Simulation summary

## tetragonal B2NP in P-4m2, tetragonal
WC results
reciprocal of the direction-averaged inverse hole effective mass: 0.259 mₑ

## monoclinic Pb2BiNbO6 in C2/m, monoclinic
WC results
reciprocal of the direction-averaged inverse hole effective mass: 0.494 mₑ

## monoclinic TlNbO4 in P2/c, monoclinic
HSE06 results
remark: doubtful
reciprocal of the direction-averaged inverse hole effective mass: 1.386 mₑ

## trigonal Li2NaTa3O9 in P-3m1, trigonal
r²SCAN results
reciprocal of the direction-averaged inverse hole effective mass: 1.688 mₑ

## NaCu3ZrSe2S2 in Cmm2
r2SCAN+SOC results
reciprocal of the direction-averaged inverse hole effective mass: 0.818 mₑ

## triclinic PbCd2ZnSe4 in P1, triclinic
SCAN results
reciprocal of the direction-averaged inverse hole effective mass: 0.732 mₑ

## monoclinic Ba2CuAg3O4 in C2/m, monoclinic
r²SCAN results
reciprocal of the direction-averaged inverse hole effective mass: 0.844 mₑ
ΔE_mix vs. I41/amd BaAg2O2 and I41/amd BaCu2O2: -3.078 meV atom⁻¹

## triclinic C6H8O4 in P1, triclinic, P = 4 GPa
rev-vdW-DF2 results
remark: doubtful
reciprocal of the direction-averaged inverse hole effective mass: 4.351 mₑ

## TlMgSbBr6 in P312
PBEsol results
reciprocal of the direction-averaged inverse hole effective mass: 1.678 mₑ
G_Hill: 5.97 GPa
E_Hill: 15.97 GPa
elastic stiffness constant C11: 32.95 GPa
elastic stiffness constant C12: 19.21 GPa

## trigonal Y2CI2 in P-3m1, trigonal, two-dimensional structure, 2-layer
MS1 results
reciprocal of the direction-averaged inverse hole effective mass: 0.377 mₑ

## triclinic AuSeO3 in P-1, triclinic
rVV10 results
remark: doubtful
reciprocal of the direction-averaged inverse hole effective mass: 0.925 mₑ

## Al2GeSe in I-42d
EV93 results
reciprocal of the direction-averaged inverse hole effective mass: 0.561 mₑ

## monoclinic CsK3Zn2Se4 in Cm, monoclinic
BLYP results
remark: doubtful
reciprocal of the direction-averaged inverse hole effective mass: 1.593 mₑ

## rhombohedral Be2BO3H in R-3c, rhombohedral, (0001)-plane biaxial strain: +3%
r2SCAN+rVV10 results
reciprocal of the direction-averaged inverse hole effective mass: 1.513 mₑ
E_strained − E_unstrained: 20.64 meV atom⁻¹
average in-plane normal stress (+ tensile, − compressive): 11.57 GPa

## rhombohedral H4GeNBr3 in R3, rhombohedral
r2SCAN+D3(BJ) results
reciprocal of the direction-averaged inverse hole effective mass: 0.327 mₑ
optical transition energy (median): 6.275 eV

## orthorhombic caesium arsenate in Imm2, orthorhombic
mBJ results
remark: doubtful
reciprocal of the direction-averaged inverse hole effective mass: 5.715 mₑ

## tetragonal beryllium monoxide in P42/mnm, tetragonal, +3% (100) biaxial strain, out-of-plane dimension fixed
r²SCAN results
reciprocal of the direction-averaged inverse hole effective mass: 1.273 mₑ
optical transition energy (median): 14.57 eV
E_strained − E_unstrained: 19.11 meV atom⁻¹
average in-plane normal stress (+ tensile, − compressive): 14.02 GPa

## delafossite ScCuO2 in R-3m, +4.5% biaxial strain in the (0001) plane
r2SCAN-L results
remark: doubtful
reciprocal of the direction-averaged inverse hole effective mass: 1.074 mₑ

## trigonal ordered In0.625Ga0.375Se in P3m1, trigonal
rev-vdW-DF2 results
remark: doubtful: the gap is so narrow that the bands may be inverted
reciprocal of the direction-averaged inverse hole effective mass: 0.113 mₑ

## BaBi2F12 in P-1, sheet, 1 layer
HSE06+D3(BJ) results
remark: doubtful
reciprocal of the direction-averaged inverse hole effective mass: 6.242 mₑ

## monoclinic Hf2Zr2SnS10 in C2/m, monoclinic, two-dimensional structure, 1 layer thick
rVV10 results
reciprocal of the direction-averaged inverse hole effective mass: 0.381 mₑ

## rhombohedral MgLu2GeO6 in R3, rhombohedral
PBEsol results
remark: doubtful: two programs disagree under PBEsol
reciprocal of the direction-averaged inverse hole effective mass: 2.228 mₑ

## rhombohedral double perovskite Ba2BiTaO6, uniaxial strain ∥ [11-20]: -2.4%
r²SCAN results
remark: doubtful: the cells may differ in a second way, such as a distortion that only some of them made, so their differences needn't come from the stated change
reciprocal of the direction-averaged inverse hole effective mass: 0.416 mₑ

## RbSr2O6At in R-3
r²SCAN results
reciprocal of the direction-averaged inverse hole effective mass: 2.965 mₑ